- orthorhombic KAl2TaO6 (space group Pna21, orthorhombic), no spin: r2SCAN ΔE_f -3.05 eV atom⁻¹
- Cd2SnSiAs4 (space group I-4): HSE06+D3 ΔE_f -0.14 eV atom⁻¹